Simulation summary

According to r2SCAN, O(i)-O(i) in β-Ga2O3 (C2/m) (remark: O_i–O_i(-4) may not be converged) has a metastable ε(3-/4-) − Ev of 2.60 eV.
At the r2SCAN level, Cd on In's site next to a vacancy of In in zinc-blende InP (F-43m) (remark: Cd_In–v_In can rearrange into a lower defect) shows a metastable ε(-/2-) − Ev of 0.65 eV and a metastable ε(2-/3-) − Ev of 0.76 eV.
According to r2SCAN, Al(Si)-F(O) in α-quartz SiO2 has a metastable ε(0/-) − Ev of 6.40 eV and a metastable ε(-/2-) − Ev of 5.29 eV.
At the HSE06 level, Cl(C)-O(i) in 4H-SiC shows a metastable ε(3+/2+) − Ev of 1.90 eV and a metastable Ec − ε(3+/2+) of 1.24 eV.
According to HSE06, Cl(Se)-H(i) in cubic ZnSe has a metastable ε(+/0) − Ev of 0.21 eV and a metastable Ec − ε(+/0) of 2.21 eV.
According to HSE06, F on O's site next to a vacancy of La in hexagonal La2O3 (P-3m1) (remark: the host may rearrange around F_O–v_La(0); F_O–v_La can rearrange into a lower defect) has a metastable ε(0/-) − Ev of 1.98 eV and a metastable Ec − ε(0/-) of 3.33 eV.